Simulation summary

Within N12, tetragonal Ag2HfTe4Zn (I-4) is found to have a m_h* (harmonic average over directions) of 0.514 m0.

Within r²SCAN with HSE06 band edges, interstitial oxygen (O(i)) in orthorhombic Au2O3 (Fdd2) is found to have a PL band width W(300 K) for electron capture by the +1 state of 0.48 eV.

Within r2SCAN, tetragonal Ba2Ga4In3Sn (P-4m2) is found to have a Fermi-level density of states of 0.28 per eV per atom.

Within r2SCAN, orthorhombic BaMn2O8 (Fddd) is found to have a largest local spin moment inside an integration sphere of 2.22 μ_B.

Na3MoO3F3 (R3) (-4.5% biaxial strain in the (0001) plane) was studied in r²SCAN+D3(BJ)-ATM, where its average ε_∞ equals 2.499, its mean long-wavelength refractive index equals 1.581 and its birefringence (n_e − n_o) equals -0.095.

Within r²SCAN + spin-orbit coupling, triclinic C7H15ClN2O4 (P1) is found to have a valence-band spin splitting of 0.00 meV and a conduction-band spin splitting Δ_c of 0.00 meV.

monoclinic AlGe2Mo2Pd3W (Pm) was studied in PBEsol, where its volume per atom equals 14.9 Å³/atom.

Within r²SCAN + spin-orbit coupling, tetragonal Cl3H12N5OOs (I4mm) is found to have a valence-band spin splitting of 0.00 meV, a conduction-band spin splitting Δ_c of 26 meV and a spin-splitting parameter α of the conduction band of 0.12 eV Å.

Within DD-RSH-CAM, a substitutional titanium impurity at the tantalum site (TiTa) in monoclinic O5Ta2 (Cm) (site 2a at 0.48 0 0.45) is found to have a (2−/−) double acceptor level above the valence band of 4.53 eV.

Within r²SCAN+rVV10, K3RuCl6 (P21/c) is found to have an average K Bader charge of 0.86 e, an average Ru Bader charge of 1.24 e and an average Cl Bader charge of -0.64 e.

Within r2SCAN, CoZn (I41/amd) is found to have a density of 8.51 g/cm³, an atomisation energy per atom of 3.05 eV per atom and a total density of states (TDOS) at E_F of 0.767 per eV per atom.

Within r2SCAN, tetragonal GaRu4Zr3 (P4/mmm) is found to have a mean Zr Bader volume of 12.7 Å^3, a mean Ru Bader volume of 20.1 Å^3 and a mean Ga Bader volume of 12.7 Å^3.

hexagonal C3MoTiW (P-6) was studied in PBEsol, where its volume per atom equals 10.3 Å³/atom.

rhombohedral HfMgS6Sc2 (R3) was studied in r2SCAN, where its electron DOS mass m_de equals 4.2 m0, its electron effective density of states (Nc) at 300 K equals 2.1e+20 per cm³, its energy separation to the next conduction band equals 0.05 eV, its valence-band hole effective mass equals 0.78 m0, its valence band DOS mass equals 0.85 m0 and its effective valence band density of states (300 K) equals 2e+19 per cm³.

rhombohedral Cd4SSeTe2 (R3m) was studied in r2SCAN, where its lowest zone-centre optic mode frequency (negative when imaginary) equals 23.85 cm-1.

InCrTeO6 (P-31c) was studied in r²SCAN+U, where its volume per atom equals 11.4 Å³/atom.